Computed values

Within r2SCAN+U, trigonal CoF6SrZn [P-31c] is found to have a m_e* (∥ ab) of 23 m_e.

tetragonal AmCl4Cs2 [I4/mmm] was studied in r2SCAN+rVV10, where its m_e* (∥ ab) equals 0.34 m_e and its m_e* along c equals 12 m_e.